Formula	Space group	Method	Result
trigonal Ge7Si	#156	PET-MAD-S 1.6 (machine-learned potential)	unit cell volume (8 atoms) 180.4 Å³; volume per atom 22.55 Å³
triclinic Ca2Ge2O8	#2	DFT-r2SCAN	unit cell volume 974.9 Å³; number of atoms in the cell 72
monoclinic Cd3Hg2Se3Te2	#8	HISS	unit cell volume (20 atoms) 617.9 Å³
Ca16OsSi7O32	Cm	DFT-r2SCAN	unit cell volume 1555 Å³; number of formula units Z 2
orthorhombic Pd2Y	#74	DFT-PBE	unit cell volume 242.0 Å³; number of formula units Z 4
monoclinic C10H10Cl4N2Pt	#12	rVV10	unit cell volume (54 atoms) 626.6 Å³; volume per atom 11.60 Å³
hexagonal Co6MnPd	#187	PET-OMat-S (machine-learned potential)	unit cell volume 93.41 Å³; number of formula units Z 1; volume per atom 11.68 Å³
hexagonal AgCeGe	#186	PET-OMat-S (machine-learned potential)	unit cell volume (6 atoms) 138.3 Å³
monoclinic AlGeO10Ru2Sr2	#7	r2SCAN+U	unit cell volume (Z = 2) 408.3 Å³
monoclinic HfO2	#12	MS0	unit cell volume (Z = 6) 257.3 Å³
orthorhombic BCrFe	#69	DFT-r2SCAN	unit cell volume 222.0 Å³; number of atoms in the cell 24
monoclinic AlIn5N6	#8	DFT-PBE	unit cell volume (Z = 2) 359.7 Å³
CsIrTe2	P-3m1	optB86b-vdW	unit cell volume (Z = 1) 123.6 Å³; volume per atom 30.91 Å³
MoCo	P4/mmm	DFT (LDA)	unit cell volume 24.44 Å³; number of atoms in the cell 2
Mn3P	I-4	DFT-PBEsol	unit cell volume (Z = 8) 336.6 Å³
Ca3RhCu	P21/m	DFT-PBEsol	unit cell volume (Z = 2) 238.0 Å³
trigonal N3NbTi2	#164	DFT-PBE	unit cell volume (Z = 1) 59.99 Å³
rock-salt NSc	-	DFT-PBE	unit cell volume (8 atoms) 92.23 Å³
cubic AlN	#225	PBEsol+D3(BJ)	unit cell volume (Z = 4) 65.30 Å³
ScZrGa	Fmmm	DFT-r2SCAN	unit cell volume 497.5 Å³; number of formula units Z 8
tetragonal Be4Pt4Y	#137	DFT-r2SCAN	unit cell volume 245.7 Å³; number of formula units Z 2
trigonal Al6PdSc2	#164	DFT-r2SCAN	unit cell volume (9 atoms) 158.0 Å³
orthorhombic CoMgO4V	#62	PBE+U	unit cell volume (Z = 4) 284.8 Å³; volume per atom 10.17 Å³
tetragonal CaSe6SrW2	#123	PET-OMAD-S (machine-learned potential)	unit cell volume 240.8 Å³; number of atoms in the cell 10